Calculated properties

* La2Zn2Al3 (P21/m), neutral point defect V_La (12-fold site), 28-atom host supercell: LDA DOS within ~0.4 eV of EF 0.699 states/eV per atom
* Ba2Mn3Bi2O2 (I4/mmm): r²SCAN ratio of bulk modulus to shear modulus 1.58, longitudinal speed of sound 3.67 km/s, transverse sound velocity 2.15 km/s, Debye velocity 2.38 km/s, Debye temperature θD 250 K, minimum lattice thermal conductivity κ_min 0.55 W/mK